Simulation summary

compound & space group & theory & remark & result \\
\hline
RbAgSiBr6 & P312 & PBEsol+D3(BJ) & - & volume of the unit cell (9 atoms) 282.9 Å³ \\
LaPtIn2 & Cmcm & DFT (PBE) & - & volume of the unit cell (Z = 4) 386.9 Å³ \\
Ga4P3Sb & I-42m & r2SCAN meta-GGA & - & volume of the unit cell 354.0 Å³; number of formula units Z 2 \\
NiAg & P-6m2 & PET-OMat-S (machine-learned potential) & - & volume of the unit cell 28.52 Å³; number of formula units Z 1 \\
ordered In0.25Ga0.25Al0.5N & P-42m & r2SCAN meta-GGA & - & volume of the unit cell (8 atoms) 95.25 Å³; volume per atom 11.91 Å³ \\
ZrGe2 & P6/mmm & rSCAN & - & volume of the unit cell 56.77 Å³; number of formula units Z 1 \\
CuSi2P3 & Cmc21 & HSE06+D3 & - & volume of the unit cell (Z = 4) 415.7 Å³ \\
ZrWO5 & I4mm & DFT (PBEsol) & - & volume of the unit cell 272.8 Å³; number of formula units Z 2 \\
ordered Ba0.5Sr0.5TiO3 & Amm2 & DFT (PBE) & - & volume of the unit cell 256.8 Å³; number of atoms in the cell 20; volume per atom 12.84 Å³ \\
Co4NiCu2 & R-3m & DFT (PBEsol) & - & volume of the unit cell (hexagonal axes) 223.3 Å³; number of atoms in the cell 21 \\
LiOsO4 & C2/m & r2SCAN+rVV10 & - & volume of the unit cell (24 atoms) 248.4 Å³ \\
Na2HgGeS4 & Pmn21 & r2SCAN meta-GGA & - & volume of the unit cell 406.6 Å³; number of formula units Z 2; volume per atom 25.41 Å³ \\
Ca2HgZnS4 & R3m & PET-MAD-S 1.6 (machine-learned potential) & - & volume of the unit cell (hexagonal axes) 641.9 Å³; number of formula units Z 3 \\
CaMgGe & P-62m & r2SCAN meta-GGA & - & volume of the unit cell (Z = 3) 206.9 Å³ \\
MgCdSn2Bi4 & I-4 & HSE06 hybrid DFT & - & volume of the unit cell 605.5 Å³; number of formula units Z 2 \\
Cu3Si & I4/mmm & PET-MAD-S 1.6 (machine-learned potential) & - & volume of the unit cell 92.87 Å³; number of formula units Z 2; volume per atom 11.61 Å³ \\
MgPd8Sn2 & Immm & r2SCAN meta-GGA & - & volume of the unit cell 362.8 Å³; number of formula units Z 2; volume per atom 16.49 Å³ \\
Ga2BN3 & Amm2 & rev-vdW-DF2 & - & volume of the unit cell 286.6 Å³; number of formula units Z 4 \\
Cs3Ga13As10 & R-3 & r2SCAN+rVV10 & - & volume of the unit cell (hexagonal axes) 3752 Å³; number of atoms in the cell 156 \\
Au2HgGeTeSSe2 & P1 & r2SCAN meta-GGA & doubtful: it relaxed to a cell whose proportions differ from the given one's by over 8% & volume of the unit cell (8 atoms) 216.7 Å³ \\
Sc4Fe3Co5 & P-6m2 & r2SCAN meta-GGA & - & volume of the unit cell (Z = 1) 170.0 Å³ \\
SnS2 & I-42d & DFT (PBEsol) & - & volume of the unit cell 327.8 Å³; number of atoms in the cell 12 \\
Al5P3AsSb & R3m & SevenNet-0 (machine-learned potential) & - & volume of the unit cell (hexagonal axes) 686.4 Å³; number of formula units Z 3; volume per atom 22.88 Å³ \\
LiAsNF & R3m & SevenNet-0+D3(BJ) (machine-learned potential) & doubtful: it relaxed to a cell whose proportions differ from the given one's by over 8% & volume of the unit cell (hexagonal axes, 12 atoms) 165.3 Å³ \\